2H-molybdenum disulfide
functional: r2SCAN + spin-orbit coupling
remark: The undoped crystal's own electrons and holes change the coefficient by 10 μV/K or more up to 10¹⁸ per cm³ at 900 K, and the second set's often at heavier doping and lower temperature too. Those values hang on the gap, and on giving electrons and holes the same relaxation time. r2SCAN usually makes a gap too narrow. HSE06 gives these bands a gap of 1.46 eV
undoped carriers of each sign (600 K): 6.7e+15 per cm³
undoped carriers of each sign (900 K): 3.6e+17 per cm³

hexagonal PbAgEr in P-62m, hexagonal
functional: HSE06 hybrid DFT
undoped carriers of each sign (300 K): 2.3e+20 per cm³
undoped carriers of each sign (600 K): 2.7e+20 per cm³
undoped carriers of each sign (900 K): 3.3e+20 per cm³

monoclinic In₂Ag₂SeS₃ in C2, monoclinic
functional: r2SCAN + spin-orbit coupling
remark: The undoped crystal's own electrons and holes change the coefficient by 10 μV/K or more up to 10¹⁹ per cm³ at 900 K, and the second set's often at heavier doping and lower temperature too. Those values hang on the gap, and on giving electrons and holes the same relaxation time. r2SCAN usually makes a gap too narrow. HSE06 gives these bands a gap of 1.36 eV
undoped carriers of each sign (600 K): 1.5e+16 per cm³
undoped carriers of each sign (900 K): 3.7e+17 per cm³

rock-salt GeSe in Fm-3m
functional: r2SCAN + spin-orbit coupling
remark: The undoped crystal's own electrons and holes change the coefficient by 10 μV/K or more up to 10¹⁸ per cm³ at 300 K, up to 10¹⁹ at 600 K and up to 10¹⁹ at 900 K, and the second set's often at heavier doping and lower temperature too. Those values hang on the gap, and on giving electrons and holes the same relaxation time. r2SCAN usually makes a gap too narrow. HSE06 gives these bands a gap of 0.14 eV
undoped carriers of each sign (300 K): 1e+18 per cm³
undoped carriers of each sign (600 K): 5.7e+18 per cm³
undoped carriers of each sign (900 K): 1.7e+19 per cm³